DFT results

compound	symmetry	theory	vibrational frequency with the highest IR intensity [cm⁻¹]	IIR of the strongest band [km/mol]	summed IR intensity ΣI_IR [km/mol]	highest polar LO phonon frequency [cm⁻¹]
MgNbF6	C2/m	r2SCAN and HSE06	554	691	2929	696